We ran r²SCAN+rVV10 on Tl$_{3}$La$_{2}$PuTe$_{6}$ (space group C2/m) and found that its unit cell volume (24 atoms) is 881.5 Å³ and its volume per atom is 36.73 Å³.